Simulation summary

Q: What does r2SCAN+rVV10 give for amorphous Si66La29Sr5 oxide (remark: a learned potential made the glass)?
A: The mass per unit volume is 3.847 g cm⁻³, the Young's modulus is 73.167 GPa, the mean cation coordination number is 5.029, the avg. bond length is 2.052 Å and the formation energy per atom (E_form) is -3.247 eV/atom.

Q: What does r2SCAN+rVV10 give for amorphous Ge30S50Se20 (remark: a learned potential made the glass)?
A: The volumetric mass density is 3.11 g cm⁻³.